Computed values

When LaVO₄ (space group I4₁/a) is calculated with r²SCAN+rVV10, the largest acousto-optic figure of merit for longitudinal sound is 2.27 10⁻¹⁵ s³/kg, the largest Brillouin figure n⁷p²/ρv is 93.0 10⁻⁹ m² s/kg, the change of the mean refractive index with pressure is 3.63 10⁻³ per GPa and the largest stress-optic coefficient is 9.47 per TPa. When ZnIn2Se2S2 (space group P-42m) is calculated with r²SCAN+rVV10, the largest acousto-optic figure of merit for longitudinal sound is 22.51 10⁻¹⁵ s³/kg, the largest Brillouin figure n⁷p²/ρv is 635 10⁻⁹ m² s/kg, the change of the mean refractive index with pressure is 16.68 10⁻³ per GPa and the largest stress-optic coefficient is 21.23 per TPa.